Simulation summary

At the LDA level, Sr3CuZn2Si3 (space group No. 63) shows a formation energy from the elements of -0.45 eV atom⁻¹. At the rev-vdW-DF2 level, W6GeSi (space group No. 200) shows a formation energy from the elements of 0.05 eV atom⁻¹. According to SevenNet-0+D3(BJ) (machine-learned potential), Ga2SnI6 (space group No. 146) has a formation energy from the elements of -0.81 eV atom⁻¹. According to r2SCAN+rVV10, PdPt5Se12 (space group No. 12) has a formation energy from the elements of -0.42 eV atom⁻¹. According to PBEsol, LaIrCoO6 (space group No. 149) has a formation energy from the elements of -1.64 eV atom⁻¹. At the r2SCAN level, YPd5Te (space group P4/mmm) shows a formation energy from the elements of -0.64 eV atom⁻¹. At the r2SCAN level, LaRhAl5 (space group P4/mmm) shows a formation energy from the elements of -0.58 eV atom⁻¹. At the r2SCANh level, Sr2YTaO6 (space group P21/c) shows a formation energy from the elements of -3.48 eV atom⁻¹. According to r2SCAN+U, Ni3Mn2V(PO4)6 (space group No. 146) has a formation energy from the elements of -2.09 eV atom⁻¹. At the r2SCAN level, CaSc5Pt6 (space group No. 65) shows a formation energy from the elements of -1.24 eV atom⁻¹. According to r2SCAN, Pt7Li3 (space group No. 12) (remark: doubtful: it includes the strain energy of another functional's geometry) has a formation energy from the elements of -0.42 eV atom⁻¹. According to r2SCAN, BaSrZn2SiGe (space group No. 156) has a formation energy from the elements of -0.55 eV atom⁻¹. At the HSE06 level, V4CuZn (space group P4/mmm) shows a formation energy from the elements of 0.00 eV atom⁻¹. According to r2SCAN+U, SrCaCu(PO4)2 (space group No. 8) has a formation energy from the elements of -2.76 eV atom⁻¹. At the HSE06 level, Pb4Ge3Sn (space group R3m) shows a formation energy from the elements of 0.23 eV atom⁻¹. According to LAK, CsLiO2 (space group No. 15) (remark: doubtful: it includes the strain energy of another functional's geometry) has a formation energy from the elements of -1.35 eV atom⁻¹. According to LDA, In2Ge3S3Te3 (space group R3m) (remark: doubtful: it includes the strain energy of another functional's geometry) has a formation energy from the elements of -0.24 eV atom⁻¹. At the r2SCAN+D3(BJ) level, YAlHfN2 (space group No. 12) shows a formation energy from the elements of -1.38 eV atom⁻¹. According to r2SCAN, MgRu (space group No. 123) (without spin polarization) has a formation energy from the elements of 0.25 eV atom⁻¹. At the rMS-RPBEl level, Hf4CrC2Te (space group No. 187) (remark: doubtful) shows a formation energy from the elements of -0.53 eV atom⁻¹. At the r2SCAN+rVV10 level, LiVO2(OH)2 (space group No. 5) shows a formation energy from the elements of -1.93 eV atom⁻¹. At the r2SCAN level, La2Ir2Ga3 (space group C2/m) shows a formation energy from the elements of -0.79 eV atom⁻¹. According to r2SCAN, La3Ni2S7 (space group No. 139) has a formation energy from the elements of -1.65 eV atom⁻¹. At the PBEsol level, In2B3Sb5 (space group No. 160) shows a formation energy from the elements of 0.39 eV atom⁻¹.